DFT results

MgAg2SiTe2S2 in C2, monoclinic | r2SCAN | cell volume V (16 atoms): 415.4 Å³
BaCoSnSe4 in I-4, tetragonal | SevenNet-0 (machine-learned potential) | cell volume V: 397.7 Å³ | number of formula units Z: 2
VTaNbN3 in P3m1, trigonal | PBEsol | cell volume V (Z = 1): 59.16 Å³ | volume per atom: 9.860 Å³
Au8Ag3 in C2/m | PET-MAD-S 1.6 (machine-learned potential) | cell volume V (22 atoms): 389.8 Å³
NaMg2InSe4 in Aem2, orthorhombic | PBEsol | cell volume V: 897.7 Å³ | number of atoms in the cell: 32 | volume per atom: 28.05 Å³
Zn2HgS2Te in Imm2, orthorhombic | MACE-MPA-0 (machine-learned potential) | cell volume V (Z = 2): 298.3 Å³
NbW3Ni2Al6 in R3m, rhombohedral | PBEsol | cell volume V (hexagonal axes): 496.5 Å³ | number of formula units Z: 3
Cs2Ga2Br3Cl3 in Fmm2 | PBEsol | cell volume V: 1199 Å³ | number of atoms in the cell: 40